{"formula": "Tb3Au3Ga8", "sg": "Immm", "xc": "r2SCAN meta-GGA", "ΔE_f [eV per atom]": -0.62}
{"formula": "GaFe3Sb2", "sg": "P6/mmm", "xc": "MACE-MPA-0 (machine-learned potential)", "bulk elastic modulus [GPa]": 108}
{"formula": "W2ReRh3", "sg": "P2/c", "xc": "r2SCAN meta-GGA", "cell volume per atom [A^3/atom]": 14.4}
{"formula": "TlPO3", "sg": "P-421c", "xc": "r2SCAN meta-GGA", "pressure coefficient of the band gap dE_g/dP [meV/GPa]": 1.7, "theoretical V(dE_g/dV) [eV]": -0.05, "theoretical derivative of the smallest direct gap with respect to ln V [eV]": -0.21, "bulk modulus −V(∂P/∂V) [GPa]": 27.6}